First-principles data

1. Mn3(BO3)2 (R3c): r2SCAN+U unit cell volume (hexagonal axes) 752.4 Å³, number of atoms in the cell 66, volume per atom 11.40 Å³
2. Cu4Se (P-42_1c): SevenNet-0 (machine-learned potential) volume of the unit cell (Z = 2) 143.5 Å³
3. rock-salt NaI: revTPSS unit cell volume (Z = 4) 272.7 Å³, volume per atom 34.09 Å³
4. Co2NiCu3Zn3Al3 (Cmm2): SevenNet-0 (machine-learned potential) cell volume 301.8 Å³, number of atoms in the cell 24